DFT results

Within the study of a defect in HSE06 (with r²SCAN+rVV10's lattice and size correction), a H interstitial ($\mathrm{H_{i}}$) in CdBe$_{4}$Te$_{5}$ [I$\bar{4}$m2, #119] is found to have a depth of the defect donor level from the conduction band edge (HSE06 hybrid functional) of 1.71 eV, an acceptor transition level of the defect above the valence band maximum (HSE06) of 0.73 eV, a HSE06 ionization energy of the deepest defect level, measured from the nearer band edge of 0.73 eV and a HSE06 defect formation energy of interstitial hydrogen in the +1 charge state (Fermi level at the VBM, H$_{2}$ gas reservoir) of 1.43 eV. Sb replacing Sn ($\mathrm{Sb_{Sn}}$) in rutile tin(IV) oxide was studied in a hydrogen-like model (on r²SCAN's band mass) (remark: a hydrogen-like estimate), where its depth of the defect donor level from the conduction band edge (HSE06 hybrid functional) equals 0.03 eV and its HSE06 ionization energy of the deepest defect level, measured from the nearer band edge equals 0.03 eV.